Computed values

* Rh3Te4 (No. 12): DFT (r2SCAN) reflectance (450 nm) 45 %, reflectance (550 nm) 48 %, reflectance (633 nm) 54 %, reflectance (650 nm) 55 %
* LiLaSn2 (No. 63): PBEsol + spin-orbit coupling highest phonon energy 61 meV
* CuAgZnSiSe2Te2 (No. 5): DFT (PBEsol) (remark: doubtful: the gap is so narrow that the bands may be crossed or inverted) calculated band gap 0.02 eV
* beta-Li3PO4 (No. 31), C replacing O, Wyckoff 4b, (x, y, z) = (0.21, 0.69, 0.4): r2SCAN with HSE06 band edges unpaired electrons (charge +4) 0.00, unpaired electrons (charge +3) 1, unpaired electrons (charge +2) 0.00, unpaired electrons (charge +1) 1, unpaired electrons (charge 0) 2, unpaired electrons (charge -1) 1
* MnGe13Si17P (Pm): DFT (r2SCAN) electrons per atom (filled shells, Mn 3d) 5.5, band centre from the valence band top (filled shells, Mn 3d) -2.82 eV, electrons per atom (filled shells, Ge 4s) 1.3, band centre from the valence band top (filled shells, Ge 4s) -9.31 eV, electrons per atom (filled shells, Ge 4p) 2.7, band centre from the valence band top (filled shells, Ge 4p) -3.69 eV
* Tl4Zr3Te8 (P4132): r2SCAN+rVV10 density 6.87 g/cm³, energy above competing phases 41 meV/atom, cohesive energy 3.90 eV/atom
* RhPt2Zn5 (No. 139): DFT (r2SCAN) interband ε2 (3 eV) 11, interband ε2 (5 eV) 9.6
* W2Fe3Al2 (No. 160): DFT (r2SCAN) net moment 0.00 μB/atom
* BaSrCd2O2S2 (No. 156): DFT (PBEsol) lowest optical phonon at the zone centre (negative if imaginary) 49.39 cm⁻¹, mean electronic relative permittivity 5.094, long-wavelength refractive index (mean over directions) 2.257, birefringence (extraordinary less ordinary index) -0.178
* Ca2AuZn2P3 (No. 194): DFT (r2SCAN) permittivity at 633 nm (ε1) 14, permittivity at 633 nm (ε2) 2.2
* Sc3SiN2 (P63/mmc): DFT (r2SCAN) permittivity at 633 nm (ε1) -2.0, permittivity at 633 nm (ε2) 12
* GeVO4 (No. 82): r2SCAN+U field gradient Vzz (Ge) 0.063 ×10²¹ V/m², field gradient's asymmetry (Ge) 0.00, quadrupole coupling size (Ge) 0.298 MHz, highest NQR line (Ge) 0.050 MHz, field gradient Vzz (V) 7.78 ×10²¹ V/m², field gradient's asymmetry (V) 0.00
* KMgBiCl6 (No. 149), pressurized to 3 GPa: HSE06+BSE binding energy of the lowest direct exciton 0.963 eV, energy of the lowest bright exciton 4.071 eV, onset of strong absorption (10 per μm) 4.001 eV, reflectance at 589 nm 11.71 %, refractive index at 589 nm 2.040
* Ba2Se3 (No. 109): r2SCAN+rVV10 volume 31.7 Å³/atom
* crystalline Ru3Pt on amorphous ZrO2 with 2 O/nm² between them: DFT (r2SCAN) (remark: a learned potential made the glass) work function of the parted electrode 5.653 eV, unrelaxed work of separation 1.543 J/m²
* PrTe2Se (No. 63): r2SCAN+rVV10 states at the Fermi level 0.16 per eV per atom